First-principles data

Task: estimate the HSE06 result for CsNaCeS3 (space group P21/m).
Answer: calculated band gap 2.25 eV

Q: What does r²SCAN give for the Ca-La-In compound Ca₂LaIn₉ (space group P4/mmm, no. 123)?
A: The calculated band gap is 0.00 eV.

Task: estimate the HSE06 result for Cu₃PO₄ (space group P3̄m1, no. 164).
Answer: calculated band gap 1.88 eV

Task: estimate the r2SCAN+rVV10 result for barium arsenide (Ba₅As₉) (space group Fdd2, no. 43).
Answer: calculated band gap 0.00 eV

Task: estimate the HSE06 result for rubidium lanthanum plutonium telluride (Rb₃LaPu₂Te₆) (space group C2/m, no. 12).
Answer: calculated band gap 2.17 eV

Task: estimate the r²SCAN result for FePd2Ag (space group R-3m).
Answer: calculated band gap 0.00 eV

Task: estimate the HSE06 result for Pb₃GeSe₄ (space group R3m, no. 160).
Answer: calculated band gap 0.75 eV

Q: What does HSE06 give for magnesium oxide (MgO)?
A: The calculated band gap is 6.54 eV.
Experiment gives it a band gap of 7.8 eV (magnesia).